Calculations on P63/mmc TaS2(0001) on P42/mnm RuO2(101) with r2SCAN+rVV10 yield a work of separation of 0.423 J/m², a shortest distance across of 2.63 Å and a contact potential of 0.787 eV.

Calculations on F-43m ZnSe(100) on Fm-3m NiO(100) with r2SCAN+rVV10 yield a work of separation of 0.954 J/m², a shortest distance across of 2.01 Å and an interface dipole of 0.708 eV.

With r2SCAN+rVV10, we obtain for F-43m AlP(100) on Cmcm La3TaO7(100), lattice match 2 a work of separation of 2.45 J/m² and a shortest distance across of 1.84 Å.

With r2SCAN+rVV10, we obtain for Fm-3m CsH(100) on I41/a CaWO4(001) a work of separation of 0.28 J/m², a shortest distance across of 2.20 Å and an interface dipole of -1.15 eV.